Crystal & Space group & Functional & Remark & Total magnetic moment [μB/formula unit] \\
\hline
AuScTe2 & P-3m1 & r²SCAN+rVV10 & - & 0.00 \\
CdI2-type MnI2 & - & rev-vdW-DF2 & not the ground state & 5.00 \\
TaWCr & Imma & GGA-PBEsol & - & 0.00 \\
FeSn(BO3)2 & R-3 & r²SCAN & - & 0.00 \\
Fe3Pd & Pmmn & r²SCAN & another spin order may be lower & 9.28 \\
CoZnSn2O6 & R3 & PBEsol+SOC & another spin order may be lower & 3.00 \\
elpasolite K2NaCrF6 & - & N12 & - & 3.0 \\
CoPd3 & Pm-3m & optB86b-vdW & - & 3.14 \\
In2Mn2N3Cl3 & P-6m2 & LDA & another spin order may be lower & 6.73 \\
LaFeS3 & Pm-3m & r²SCAN & another spin order may be lower & 3.25 \\
MnCoO4 & C2/m & r²SCAN & another spin order may be lower & 4.00 \\
La2SbI2 & P-3m1 & r²SCAN+rVV10 & - & 0.00 \\
coulsonite (FeV2O4) & - & vdW-DF3-opt2 & - & 0.01 \\
RbPdSb & Cmcm & r²SCAN+rVV10 & - & 0.00 \\
MnCo3P4O16 & Pm & r²SCAN & other calculations of this phase find no net moment & 4.01 \\
Sr2CoSbO6 & P-1 & r²SCAN+U & - & 0.00 \\
Sn2Si2O7 & P-1 & r²SCAN & - & 0.00 \\
SrFe2ZrO6 & P4/mmm & r²SCAN+rVV10 & another spin order may be lower & 7.38 \\
Rb4Y3PuO8 & R-3m & r²SCAN & - & 5.00 \\
CeRhIn5 & P4/mmm & r²SCAN+rVV10 & in its own antiferromagnetic order & 0.00 \\
Na3AlP2 & Ibam & vdW-DF3-opt2 & - & 0.00 \\
Nb2VC2 & C2/m & GGA-PBEsol & - & 0.00 \\
Na7NbSiSe8 & P2_1 & r²SCAN & - & 0.00 \\
NiTe2 & Pa-3 & r²SCAN+rVV10 & - & 0.00 \\
Ba2SrMnReO8 & R3m & LDA & another spin order may be lower & 2.51 \\
In4Se5 & P3m1 & HSE06+D3 & - & 0.00 \\
GdRuB2 & Pnma & r²SCAN & - & 6.62 \\
MgPd6Cu2 & P4_2/mnm & r²SCAN & - & 0.00 \\
Sn2OS & Pmc2_1 & optB86b-vdW & - & 0.00 \\
FeCrTeO6 & P4_2nm & r²SCAN+U & - & 2.00 \\
PrIr4Ga & P6/mmm & r²SCAN & 4f moments left out & 0.00 \\
Mg3V2O8 & Cmce & r²SCAN & - & 0.00 \\